DFT results

[SevenNet-l3i5 (machine-learned potential)] tetragonal Pb3Zr2O7 (I4/mmm, tetragonal): cell volume V (Z = 2) = 376.4 Å³
[WC] tetragonal Cs2CuBiBr6 (P4/mmm, tetragonal): cell volume V = 342.1 Å³, number of atoms in the cell = 10
[PET-OMAD-S (machine-learned potential)] tetragonal Cu2GeAs2 (I-42d, tetragonal): cell volume V = 367.1 Å³, number of atoms in the cell = 20
[r2SCAN+D4] Ti2Se (R3m): cell volume V (hexagonal axes, 9 atoms) = 156.4 Å³, volume per atom = 17.38 Å³
[PET-OMat-S (machine-learned potential)] orthorhombic MnGe2 (Fmmm, orthorhombic) (remark: not the ground state): cell volume V = 354.5 Å³, number of atoms in the cell = 24
[PBEsol] tetragonal CoSn2 (I4/mcm, tetragonal): cell volume V (Z = 4) = 212.8 Å³
[PBE] trigonal CeCuZnP2 (P3m1, trigonal): cell volume V = 93.39 Å³, number of formula units Z = 1, volume per atom = 18.68 Å³
[r2SCAN] hexagonal Sc3GeN2 (P6_3/mmc, hexagonal): cell volume V (12 atoms) = 168.8 Å³
[CHGNet 0.3.0 (machine-learned potential)] tetragonal TiO2 (P4_2/nmc, tetragonal): cell volume V (Z = 2) = 62.14 Å³
[r2SCAN+rVV10] tetragonal Ga2TeSe2 (I4_1md, tetragonal): cell volume V = 565.4 Å³, number of atoms in the cell = 20, volume per atom = 28.27 Å³
[PBEsol] TaVN2 (P321): cell volume V (Z = 3) = 122.8 Å³
[PBE] chalcopyrite LiInSe2: cell volume V = 432.6 Å³, number of formula units Z = 4
[bond-order (force field)] rhombohedral Cd6Se5Te (R3, rhombohedral): cell volume V (hexagonal axes) = 1025 Å³, number of atoms in the cell = 36
[r2SCAN] tetragonal Ti2Fe4GeSb (P4/mmm, tetragonal): cell volume V (8 atoms) = 105.4 Å³, volume per atom = 13.17 Å³
[r2SCAN] cubic MnAuSn (F-43m, cubic): cell volume V = 255.4 Å³, number of formula units Z = 4, volume per atom = 21.28 Å³
[PET-OMat-S (machine-learned potential)] hexagonal TiMoN2 (P-6, hexagonal): cell volume V (12 atoms) = 127.2 Å³
[r2SCAN] Sr4BiO7 (P21): cell volume V = 387.8 Å³, number of formula units Z = 2
[PBEsol] tetragonal SnGeSi14 (P-42m, tetragonal): cell volume V = 335.1 Å³, number of formula units Z = 1
[SevenNet-l3i5 (machine-learned potential)] orthorhombic Re5Ga (Cmmm, orthorhombic): cell volume V (Z = 2) = 181.4 Å³, volume per atom = 15.12 Å³
[r2SCAN+rVV10] tetragonal LiCdPS4 (I-4, tetragonal): cell volume V (14 atoms) = 322.0 Å³, volume per atom = 23.00 Å³
[PBEsol] monoclinic YGa2AlAs4 (Pm, monoclinic): cell volume V = 202.3 Å³, number of atoms in the cell = 8
[rev-vdW-DF2] CoScTe (F-43m): cell volume V = 218.4 Å³, number of atoms in the cell = 12
[MS-B86bl] hexagonal CaPdP (P6_3/mmc, hexagonal): cell volume V = 122.1 Å³, number of atoms in the cell = 6
[PBEsol] orthorhombic AlTaO4 (Cmmm, orthorhombic): cell volume V = 124.0 Å³, number of formula units Z = 2